Calculated properties

K2B2Se7 (C2/c) by r2SCAN+rVV10 -> average on-site force constant of K 27 N/m, average on-site force constant of B 223 N/m, average on-site force constant of Se 148 N/m
LaLuO3(001) [Pnma]/CdSe(110) [F-43m] by r2SCAN+rVV10 -> work of separation (WoS) 1.15 J m⁻², shortest distance across the interface 2.17 Å, interfacial dipole shift -1.19 eV
AlInTa2O8 (Cm) by DFT (PBEsol) (remark: doubtful) -> conduction-band effective mass 1.70 mₑ
VBr3 (P-1) by r2SCAN+U+rVV10 -> specific heat cv at 298 K 0.326 kJ/(kg K)
K4Ce3MnSe8 (R-3m) by r2SCAN+rVV10 -> V/N 29.4 Å^3/atom
V5WRu2 (I4/mmm), 99Ru Mössbauer spectrum by r2SCAN meta-GGA -> Ru isomer shift relative to Ru metal 0.10 mm/s, Ru quadrupole coupling constant -0.31 mm/s, electric field gradient Vzz at Ru -4.03 ×10²¹ V/m², electric field gradient asymmetry η at the ruthenium nucleus 0.00
a-In40O60, C at an interstitial site (C_i), mean of the individual site values by HSE06 hybrid DFT (remark: this method failed its lab check; a learned potential made the glass; only 1 of 5 sites gave a value) -> (0/-) thermodynamic transition level above the valence band edge 3.67 eV, (0/-) thermodynamic transition level below the conduction band edge -1.47 eV, (-/2-) thermodynamic transition level above the valence band edge 2.96 eV, (-/2-) thermodynamic transition level below the conduction band edge -0.76 eV, (2+/0) thermodynamic transition level above the valence band edge 2.86 eV, (2+/0) thermodynamic transition level below the conduction band edge -0.67 eV
Ca4O(PO4)2 (P21) by r2SCAN meta-GGA -> elastic constant C11 169 GPa, elastic constant C12 53.6 GPa, elastic constant C13 56.3 GPa, elastic constant C22 141 GPa, elastic constant C23 42.4 GPa, elastic constant C33 155 GPa
Ba2SbAs (Cm) by r2SCAN+rVV10 -> interband imaginary permittivity ε″ at 0.5 eV 1.0, interband imaginary permittivity ε″ at 0.75 eV 1.6, interband imaginary permittivity ε″ at 1 eV 4.7, interband imaginary permittivity ε″ at 1.25 eV 5.2, interband imaginary permittivity ε″ at 1.5 eV 5.8, interband imaginary permittivity ε″ at 2 eV 5.9
ScPt2Ge (P63/mmc) by r2SCAN meta-GGA -> ΔHf -1.02 eV atom⁻¹
Bi14O16(SeO4)5 (C2), N substitutional on O (N_O), Wyck. 4c, x/a = 0.19, y/b = 0.76, z/c = 0.95 by HSE06 hybrid DFT -> (+/0) thermodynamic transition level above the valence band edge 1.05 eV, (+/0) thermodynamic transition level below the conduction band edge 2.81 eV, (0/-) thermodynamic transition level above the valence band edge 1.12 eV, (0/-) thermodynamic transition level below the conduction band edge 2.74 eV
Au3Zn2Ga2 (C2/m) by r2SCAN meta-GGA -> electric field gradient Vzz at Zn 3.79 ×10²¹ V/m², electric field gradient asymmetry η at the zinc nucleus 0.89, Zn quadrupolar coupling magnitude 11.2 MHz, max. NQR freq. (Zn) 3.01 MHz, electric field gradient Vzz at Ga -3.14 ×10²¹ V/m², electric field gradient asymmetry η at the gallium nucleus 0.59
Zr2Cu2Si2AsP (P4mm) by r2SCAN meta-GGA -> interband imaginary permittivity ε″ at 0.5 eV 31, interband imaginary permittivity ε″ at 0.75 eV 31, interband imaginary permittivity ε″ at 1 eV 24, interband imaginary permittivity ε″ at 1.25 eV 20, interband imaginary permittivity ε″ at 1.5 eV 20, interband imaginary permittivity ε″ at 2 eV 19
Cd4Zn4Se7Te (Pm), In substitutional on Zn (In_Zn) (site 4 of 4), 1-in-8 replacement by HSE06 hybrid DFT (remark: doubtful) -> computed widest DOS gap near the Fermi level EF 0.909 eV, cell spin magnetic moment 0.000 μB, largest single-site spin moment (m_max) 0.000 μB
Ti3PtB4 (Pmmm) by PET-OMat-S (machine-learned potential) -> wavenumber of the lowest-lying optical phonon at the Brillouin zone centre (negative if imaginary) 134.9 1/cm
Zn2PdO4 (Imma) by r2SCAN meta-GGA -> square root of the a-axis mean-square displacement of O at 298 K 0.078 Å, square root of the b-axis mean-square displacement of O at 298 K 0.071 Å, 298 K rms displacement ⟨u_c²⟩^(1/2) of oxygen atoms 0.075 Å
CaNi5Ga7 (Imm2) by r2SCAN meta-GGA -> optical dielectric constant (real part, 633 nm) -4.5, imaginary part of the dielectric function at 633 nm 15
InGaZnO4, F migration by the interstitial mechanism, ordered crystalline, charge -1 by HSE06 hybrid DFT (remark: this method missed its lab check) -> migration energy along the [0 1 0] direction 1.02 eV
CuHSe (Ama2) by r2SCAN meta-GGA -> computed bandgap energy 0.65 eV
Sc2IrGe (P21/m) by r2SCAN meta-GGA -> orbital-resolved DOS at EF for Sc 3d (eV⁻¹ per Sc atom) 0.45, orbital-resolved DOS at EF for Ir 5d (eV⁻¹ per Ir atom) 0.29, orbital-resolved DOS at EF for Ge 4s (eV⁻¹ per Ge atom) 0.027, orbital-resolved DOS at EF for Ge 4p (eV⁻¹ per Ge atom) 0.48
VFe6Co (P4/mmm) by r2SCAN meta-GGA -> unscreened free-carrier plasma energy ħω_p 4.61 eV, minimum unscreened plasma energy over polarizations 4.40 eV, lowest plasmon excitation energy 7.07 eV, percentage of solar radiation absorbed by an opaque slab 39 %, T_lum (film thickness 10 nm) 16 %, width of the photon-energy range with hyperbolic dispersion 0.00 eV
CoIn2Te4 (I-42m) by r2SCAN+rVV10 -> conduction-band effective mass 0.45 mₑ
NaIn(AsO4)F (C2/c) by r2SCAN meta-GGA -> mean net atomic charge of Na from Bader analysis 0.90 e, mean net atomic charge of In from Bader analysis 2.12 e, mean net atomic charge of As from Bader analysis 2.85 e, mean net atomic charge of O from Bader analysis -1.27 e, mean net atomic charge of F from Bader analysis -0.79 e
Gd2Si2O7 (P21/c), at 600 K by r2SCAN meta-GGA -> cubic force at classical thermal amplitudes (% of harmonic) 19, percentage share of four-phonon interactions in the scattering of heat-conducting phonons 21, coherence contribution to lattice thermal conductivity in percent 23
ZnAlF5 (Immm) by r2SCAN meta-GGA -> ΔHf -3.28 eV atom⁻¹
V3Zn6Al2Ga (C2/m), -1.5% (001) biaxial strain by DFT (PBEsol) -> wavenumber of the lowest-lying optical phonon at the Brillouin zone centre (negative if imaginary) 122.4 1/cm
post-perovskite CaSnO3 by r2SCAN meta-GGA -> mean net atomic charge of Ca from Bader analysis 1.59 e, mean net atomic charge of Sn from Bader analysis 2.51 e, mean net atomic charge of O from Bader analysis -1.37 e
Li6MgBr2Cl6 (Fm-3m) by r2SCAN meta-GGA -> electric field gradient Vzz at Li 0.00 ×10²¹ V/m², electric field gradient Vzz at Mg 0.00 ×10²¹ V/m², electric field gradient Vzz at Br 0.00 ×10²¹ V/m², electric field gradient Vzz at Cl 0.53 ×10²¹ V/m², electric field gradient asymmetry η at the chlorine nucleus 0.00, Cl quadrupolar coupling magnitude 1.04 MHz
4H-SiC (P63mc), Al on Si's site next to interstitial F by r2SCAN meta-GGA -> (0/2-) thermodynamic transition level above the valence band edge 1.19 eV
RbSmO2 (R-3m), C substitutional on O (C_O), at the chemical potential limit most favorable to the defect by r2SCAN with HSE06 band edges (remark: further charges may be stable) -> E_form at the VBM (q = -2) 11.96 eV
CaZn7O8 (P3m1), +2.25% (10-10) biaxial strain by rigid-ion Morse (force field) -> E(ε) − E(0) 4.551 meV per atom, mean in-plane stress (negative in compression) 2.672 GPa
chalcopyrite MgSiP2 (I-42d), As substitutional on Si (As_Si) by r2SCAN with HSE06 band edges -> unpaired-electron count n_unp at a net charge of +1 0.00, unpaired-electron count n_unp at a net charge of 0 1